First-principles data

RbCuO (space group I4/mmm) / HSE06 with spin-orbit coupling / difference between the direct and fundamental band gaps (HSE06+SOC) 0.00 eV / HSE06 band gap reduction due to spin-orbit coupling 0.02 eV
thallium gallium selenide (space group I4/mcm) / HSE06 with spin-orbit coupling / difference between the direct and fundamental band gaps (HSE06+SOC) 0.00 eV / HSE06 band gap reduction due to spin-orbit coupling 0.20 eV